Simulation summary

HfTaWMo (space group Cmm2) was studied in r²SCAN+SOC, where its cell volume V (8 atoms) equals 139.5 Å³ and its volume per atom equals 17.43 Å³. half-Heusler MgPtSb was studied in r²SCAN, where its cell volume V (12 atoms) equals 249.2 Å³ and its volume per atom equals 20.77 Å³.